Computed values

At the r²SCAN+rVV10 level, C6H18Cl4P2Re (P21/c) shows a formation energy of -0.38 eV/atom. At the r²SCAN+rVV10 level, Rb3 Se1 Ta1 Te3 (#160) shows a volume of 40.5 Å³/atom. According to r²SCAN + SOC, As1 La1 Pd1 (#194) (remark: The undoped crystal's own electrons and holes change the coefficient by 10 μV/K or more up to 10²⁰ per cm³ at 300 K, up to 10²⁰ at 600 K and up to 10²⁰ at 900 K, and the second set's often at heavier doping and lower temperature too. Those values, of which some even have their sign reversed, hang on the overlap, and on giving electrons and holes the same relaxation time. r2SCAN can close a real gap. HSE06 gives these bands no gap) has a undoped Seebeck coefficient with scattering by density of states (300 K) of 87 μV/K, a undoped Seebeck coefficient with scattering by density of states (600 K) of 85 μV/K and a undoped Seebeck coefficient with scattering by density of states (900 K) of 68 μV/K. At the r²SCAN+rVV10 level, As2 La6 P1 Te3 (#12) shows a resistivity times mean free path along worst axis of 36.8 ×10⁻¹⁶ Ω m². According to DFT (r2SCAN), Ir5 Ni2 Y2 (#166) has a resistivity times mean free path along worst axis of 22.0 ×10⁻¹⁶ Ω m². According to DFT (r2SCAN), Cu2 Se1 Si1 Te2 (#36) (at 300 kelvin) has a frequency below which heat is carried in 100 nm grains (50%) of 45 cm-1 and a frequency below which heat is carried in 100 nm grains (90%) of 102 cm-1. According to DFT (r2SCAN), Cu2 Mo1 O5 (#12) has a shear modulus of 21 GPa and a Young's modulus of 57 GPa. At the DFT (r2SCAN) level, La5 Pd6 (#65) shows a volume of 24.9 Å³/atom.